## Y3Mg2Ru in Cmmm, orthorhombic
r²SCAN results
r2SCAN resistivity of a square wire of width 8 nm at 300 K, including any spin-orbit correction: 46.9 μΩ cm
electron transport relaxation time τtr at 300 K (Drude model, r2SCAN, incl. any SOC correction): 20.3 fs
phonon-limited resistivity at 77 K from the Ziman formula (r2SCAN, including any spin-orbit correction): 6.02 μΩ cm
r2SCAN plasma energy including any spin-orbit correction: 2.60 eV
phonon-limited TCR at 300 K (r2SCAN, including any SOC correction): 0.358 % per K
ratio of the largest to the smallest principal resistivity: 1.55

## stannite-type Cu2MgSnS4
r²SCAN results
ΔE_hull: 19 meV atom⁻¹
crystal binding energy relative to isolated atoms: 3.80 eV/atom
volumetric mass density: 4.01 g/cm^3
SOC-corrected formation energy: -0.730 eV/atom

## ordered AlP0.8Sb0.2 in Imm2, orthorhombic, same cell size and shape as Ga5P4Sb
r²SCAN results
⟨dNN⟩: 2.387 Å
mean distance between the aluminum site and the 4 closest atoms: 2.421 Å

## β-Na3SbS4
PBEsol results
lowest Γ-point phonon frequency excluding acoustic modes (imaginary reported as negative): 66.55 1/cm
one-third of the trace of the high-frequency dielectric tensor: 5.056
long-wavelength index of refraction (isotropic average): 2.249
linear birefringence (e-ray index minus o-ray index): 0.000

## H5As3O10 in P-1, triclinic, holes
HSE06 + spin-orbit coupling results
remark: The holes are so heavy that they may hop rather than move in bands, which the calculation assumes
900 K Seebeck coefficient when doped to 1e+18 carriers per cubic centimeter: 855 uV/K
900 K Seebeck coefficient when doped to 1e+19 carriers per cubic centimeter: 656 uV/K
900 K Seebeck coefficient when doped to 1e+20 carriers per cubic centimeter: 458 uV/K
900 K Seebeck coefficient when doped to 1e+21 carriers per cubic centimeter: 260 uV/K

## ErRh2Ge2 in I4/mmm
r²SCAN results
unscreened intraband plasma energy: 4.19 eV
smallest principal value of unscreened ħω_p: 3.51 eV
energy of the lowest plasmon mode: 15.43 eV
−ε1/ε2 at 633 nm: 0.04
solar absorptivity of the opaque material: 44 %
T_lum (film thickness 10 nm): 30 %

## Nb2Se3 in P21/m
r²SCAN results
density of electronic states at εF: 0.40 per eV per atom

## Y2Pt3Zn in R-3m
MACE-MPA-0 (machine-learned potential) results
lowest Γ-point phonon frequency excluding acoustic modes (imaginary reported as negative): 43.55 1/cm